Simulation summary

r2SCAN+rVV10 with HSE06 band edges predicts that P$\bar{4}$m2 Si$_{3}$Ge(112) [diamond structure (110)] grown on Fd$\bar{3}$m Bi$_{2}$Sn$_{2}$O$_{7}$(110) has a VBO (Si$_{3}$Ge relative to Bi$_{2}$Sn$_{2}$O$_{7}$) of 2.30 eV. r2SCAN+rVV10 with HSE06 band edges predicts that I4/mmm La$_{2}$O$_{2}$Te(103) grown on Fm$\bar{3}$m TbN(100) (remark: 4f levels left out) has a VBO (La$_{2}$O$_{2}$Te relative to TbN) of -0.167 eV and a CBO (La$_{2}$O$_{2}$Te relative to TbN) of 1.72 eV. r2SCAN+rVV10 with HSE06 band edges gives Ibam SiS2(100) on R-3m YOF(0001) a VBO (SiS$_{2}$ relative to YOF) of 0.50 eV and a CBO (SiS$_{2}$ relative to YOF) of -2.28 eV. r2SCAN+rVV10 with HSE06 band edges predicts that P31c Si3N4(10-10) on I4/mmm Ca4Sb2O(001) has a VBO (Si$_{3}$N$_{4}$ relative to Ca$_{4}$Sb$_{2}$O) of -2.36 eV and a CBO (Si$_{3}$N$_{4}$ relative to Ca$_{4}$Sb$_{2}$O) of 2.42 eV. r2SCAN+rVV10 with HSE06 band edges gives Fddd Sc$_{2}$Te$_{3}$(001) grown on I4mm Pb$_{2}$ZrTiO$_{6}$(100) [perovskite (110)] a VBO (Sc$_{2}$Te$_{3}$ relative to Pb$_{2}$ZrTiO$_{6}$) of 2.66 eV. r2SCAN+rVV10 with HSE06 band edges gives Fm-3m HfO2(111) on I4/mcm RbN3(100) a VBO (HfO$_{2}$ relative to RbN$_{3}$) of 0.18 eV and a CBO (HfO$_{2}$ relative to RbN$_{3}$) of 0.05 eV. r2SCAN+rVV10 with HSE06 band edges predicts that Pbcn CaNb2O6(100) on P-4m2 AlGaAs2(112) [zincblende (110)] has a VBO (CaNb$_{2}$O$_{6}$ relative to AlGaAs$_{2}$) of -1.77 eV and a CBO (CaNb$_{2}$O$_{6}$ relative to AlGaAs$_{2}$) of 1.77 eV. r2SCAN+rVV10 with HSE06 band edges predicts that P$\bar{4}$2$_{1}$m BaSe$_{3}$(001) grown on Ia$\bar{3}$ In$_{2}$O$_{3}$(100) has a VBO (BaSe$_{3}$ relative to In$_{2}$O$_{3}$) of 1.58 eV and a CBO (BaSe$_{3}$ relative to In$_{2}$O$_{3}$) of 0.83 eV. r2SCAN+rVV10 with HSE06 band edges predicts that F$\bar{4}$3m AlSb(111)B grown on P6$_{3}$22 BaAl$_{2}$O$_{4}$(0001) has a VBO (AlSb relative to BaAl$_{2}$O$_{4}$) of 3.51 eV and a CBO (AlSb relative to BaAl$_{2}$O$_{4}$) of -0.57 eV. r2SCAN+rVV10 with HSE06 band edges gives Fm$\bar{3}$m CaTe(100) grown on Fd$\bar{3}$m ZnAl$_{2}$S$_{4}$(100) a VBO (CaTe relative to ZnAl$_{2}$S$_{4}$) of 2.34 eV and a CBO (CaTe relative to ZnAl$_{2}$S$_{4}$) of 0.950 eV. r2SCAN+rVV10 with HSE06 band edges gives R$\bar{3}$m NaN$_{3}$(01$\bar{1}$2) grown on P4$_{2}$/mnm MgF$_{2}$(110) a VBO (NaN$_{3}$ relative to MgF$_{2}$) of 3.41 eV and a CBO (NaN$_{3}$ relative to MgF$_{2}$) of -0.982 eV. r2SCAN+rVV10 with HSE06 band edges predicts that F-43m BeTe(110) on P4/nmm LaOF(100) has a VBO (BeTe relative to LaOF) of 3.16 eV and a CBO (BeTe relative to LaOF) of -0.85 eV. r2SCAN+rVV10 with HSE06 band edges predicts that P4/nmm LaOCl(001) grown on Fd$\bar{3}$m Si(100) has a VBO (LaOCl relative to Si) of -3.58 eV and a CBO (LaOCl relative to Si) of 0.910 eV. r2SCAN+rVV10 with HSE06 band edges gives Pnna GeAsSe(001) grown on Pna2$_{1}$ ZnSiN$_{2}$(010) a VBO (GeAsSe relative to ZnSiN$_{2}$) of 0.22 eV and a CBO (GeAsSe relative to ZnSiN$_{2}$) of -2.38 eV. r2SCAN+rVV10 with HSE06 band edges predicts that R$\bar{3}$m RbLuS$_{2}$(0001) grown on Cmc2$_{1}$ Cs$_{2}$Se$_{3}$(110) has a VBO (RbLuS$_{2}$ relative to Cs$_{2}$Se$_{3}$) of 0.34 eV and a CBO (RbLuS$_{2}$ relative to Cs$_{2}$Se$_{3}$) of 1.93 eV. r2SCAN+rVV10 with HSE06 band edges gives Aem2 Bi$_{2}$TeO$_{5}$(100) grown on P6$_{3}$/mmc WSe$_{2}$(0001) a VBO (Bi$_{2}$TeO$_{5}$ relative to WSe$_{2}$) of -0.971 eV and a CBO (Bi$_{2}$TeO$_{5}$ relative to WSe$_{2}$) of 0.701 eV. r2SCAN+rVV10 with HSE06 band edges predicts that F$\bar{4}$3m GaSb(100) grown on I$\bar{4}$2m Cu$_{2}$CdSnTe$_{4}$(001) has a VBO (GaSb relative to Cu$_{2}$CdSnTe$_{4}$) of 0.794 eV and a CBO (GaSb relative to Cu$_{2}$CdSnTe$_{4}$) of 0.897 eV. r2SCAN+rVV10 with HSE06 band edges predicts that Pn$\bar{3}$m SiC$_{2}$N$_{4}$(100) grown on P2$_{1}$/c Ba$_{3}$P$_{14}$(010) has a VBO (SiC$_{2}$N$_{4}$ relative to Ba$_{3}$P$_{14}$) of -1.65 eV and a CBO (SiC$_{2}$N$_{4}$ relative to Ba$_{3}$P$_{14}$) of 1.48 eV. r2SCAN+rVV10 with HSE06 band edges predicts that P4/mbm RbAlF$_{4}$(100) grown on Pmn2$_{1}$ Cu$_{2}$CdSiS$_{4}$(110) has a VBO (RbAlF$_{4}$ relative to Cu$_{2}$CdSiS$_{4}$) of -4.50 eV and a CBO (RbAlF$_{4}$ relative to Cu$_{2}$CdSiS$_{4}$) of 2.80 eV. r2SCAN+rVV10 with HSE06 band edges gives C2/m Al$_{2}$O$_{3}$(100) grown on P6$_{3}$/mmc CuScO$_{2}$(11$\bar{2}$2), fit 2 a VBO (Al$_{2}$O$_{3}$ relative to CuScO$_{2}$) of -2.34 eV and a CBO (Al$_{2}$O$_{3}$ relative to CuScO$_{2}$) of 0.649 eV. r2SCAN+rVV10 with HSE06 band edges gives I4/mmm KrF2(112) on Fm-3m NaF(100) a VBO (KrF$_{2}$ relative to NaF) of -1.75 eV and a CBO (KrF$_{2}$ relative to NaF) of -5.95 eV. r2SCAN+rVV10 with HSE06 band edges gives P63/mmc WS2(0001) on Cmc21 SrBi2Ta2O9(110) a VBO (WS$_{2}$ relative to SrBi$_{2}$Ta$_{2}$O$_{9}$) of 1.55 eV and a CBO (WS$_{2}$ relative to SrBi$_{2}$Ta$_{2}$O$_{9}$) of -0.684 eV. r2SCAN+rVV10 with HSE06 band edges predicts that C2/c Y2MoO6(010) on P21/c La2Si2O7(011) has a VBO (Y$_{2}$MoO$_{6}$ relative to La$_{2}$Si$_{2}$O$_{7}$) of 0.325 eV and a CBO (Y$_{2}$MoO$_{6}$ relative to La$_{2}$Si$_{2}$O$_{7}$) of -3.29 eV. r2SCAN+rVV10 with HSE06 band edges gives Pna2$_{1}$ MgSiN$_{2}$(010) grown on P4$_{1}$2$_{1}$2 TeO$_{2}$(100) a VBO (MgSiN$_{2}$ relative to TeO$_{2}$) of 0.63 eV and a CBO (MgSiN$_{2}$ relative to TeO$_{2}$) of 2.10 eV. r2SCAN+rVV10 with HSE06 band edges predicts that P$\bar{6}$2m CaP(10$\bar{1}$0) grown on I4/mmm Sr$_{3}$Ti$_{2}$O$_{7}$(001) has a VBO (CaP relative to Sr$_{3}$Ti$_{2}$O$_{7}$) of 2.92 eV and a CBO (CaP relative to Sr$_{3}$Ti$_{2}$O$_{7}$) of 0.497 eV. r2SCAN+rVV10 with HSE06 band edges gives I4/mcm TlInSe2(100) on P2/c YTaO4(010) a VBO (TlInSe$_{2}$ relative to YTaO$_{4}$) of 3.10 eV. r2SCAN+rVV10 with HSE06 band edges predicts that Fm$\bar{3}$m SrS(100) grown on Cmcm InPO$_{4}$(112) has a VBO (SrS relative to InPO$_{4}$) of 1.95 eV and a CBO (SrS relative to InPO$_{4}$) of 0.84 eV. r2SCAN+rVV10 with HSE06 band edges predicts that P4$_{2}$/mnm SnO$_{2}$(100) grown on P6$_{3}$/mmc MoTe$_{2}$(0001) has a VBO (SnO$_{2}$ relative to MoTe$_{2}$) of -3.33 eV and a CBO (SnO$_{2}$ relative to MoTe$_{2}$) of -1.69 eV. r2SCAN+rVV10 with HSE06 band edges predicts that P3$_{1}$21 Se(10$\bar{1}$0) grown on I$\bar{4}$ BPO$_{4}$(100) has a VBO (Se relative to BPO$_{4}$) of 6.26 eV and a CBO (Se relative to BPO$_{4}$) of -1.81 eV. r2SCAN+rVV10 with HSE06 band edges gives P$\bar{4}$m2 InGaSb$_{2}$(100) [zincblende (110)] grown on P2$_{1}$/c Pb$_{2}$O$_{3}$(100) a VBO (InGaSb$_{2}$ relative to Pb$_{2}$O$_{3}$) of 1.36 eV and a CBO (InGaSb$_{2}$ relative to Pb$_{2}$O$_{3}$) of -0.52 eV. r2SCAN+rVV10 with HSE06 band edges gives Pnma BaI$_{2}$(100) grown on Fm$\bar{3}$m MgS(100) a VBO (BaI$_{2}$ relative to MgS) of -1.15 eV and a CBO (BaI$_{2}$ relative to MgS) of -1.09 eV. HSE06 gives F-43m CuI(100) on I-42d CdSnP2(100), fit 3 (remark: not checked against measurements) a VBO (CuI relative to CdSnP$_{2}$) of -0.29 eV and a CBO (CuI relative to CdSnP$_{2}$) of 1.05 eV.